formula	space group	case	method	remark	result
Cr2MnO8Sb	Cmmm, orthorhombic	-	r²SCAN+U	-	elastic constant (C44) 133 GPa; elastic constant (C55) 121 GPa; elastic constant (C66) 43.8 GPa
AlCaMg6	Amm2, orthorhombic	-	r2SCAN	-	theoretical band gap 0.00 eV
TaMoO4	P-421m	-	a test of r²SCAN+U's magnetic order (no splitting calculated)	not an altermagnet	mean altermagnetic splitting in HSE06 0.000 eV
Al3MgPd3	R-3m, rhombohedral	-	r2SCAN	-	quadrupole coupling size (Pd) 51.6 MHz; highest NQR line (Pd) 15.4 MHz; field gradient Vzz (Al) 2.64 ×10²¹ V/m²; field gradient's asymmetry (Al) 0.58; quadrupole coupling size (Al) 9.36 MHz; highest NQR line (Al) 2.65 MHz
N6SrZr4	Cmcm, orthorhombic	-	r²SCAN with spin–orbit coupling	-	valence spin splitting 0.00 meV; valence spin splitting coefficient α 0.00 eV Å; conduction spin splitting 0.00 meV; conduction spin splitting coefficient α 0.00 eV Å
AsFeO5Zn	P212121, orthorhombic	-	r²SCAN+U	-	shear modulus 43.3 GPa; Young's modulus 108 GPa; Poisson ratio 0.24; density 4.50 g/cm³; hydrostatic bulk modulus 64.4 GPa; universal anisotropy index 0.52
RaCmCl5	C2/c, monoclinic	-	r²SCAN+rVV10	-	formation energy -2.80 eV/atom
BaCr2(SeO3)4	P-1	-	r²SCAN+U	-	field gradient Vzz (Ba) 10.9 ×10²¹ V/m²; field gradient's asymmetry (Ba) 0.71; quadrupole coupling size (Ba) 62.2 MHz; highest NQR line (Ba) 33.6 MHz
InN2SSc4	P-6m2, hexagonal	-	r2SCAN	-	resistivity times mean free path along worst axis 174 ×10⁻¹⁶ Ω m²
rutile GeO2	-	vacancy-arsenic pair (V_Ge–As_Ge)	PBE0	the host may rearrange around As_Ge–v_Ge(0); As_Ge–v_Ge can rearrange into a lower defect	transition level above valence band (0/-2) 1.88 eV
HgCdTe2	P-4m2	electrons	HSE06 with spin–orbit coupling	-	highest power factor over relaxation time (300 K) 0.77 ×10¹⁰ W/(m K² s); highest power factor over relaxation time (600 K) 2.2 ×10¹⁰ W/(m K² s); highest power factor over relaxation time (900 K) 4.1 ×10¹⁰ W/(m K² s)
Bi3InSe6	P21/m	-	r²SCAN+rVV10 shifted to the HSE06 gap	-	refractive index at long wavelengths 3.53; electronic permittivity 12.4; refractive index at 589 nm 4.48; birefringence at long wavelengths 0.204; birefringence at 589 nm 0.412; onset of direct absorption at 1 per μm 1.58 eV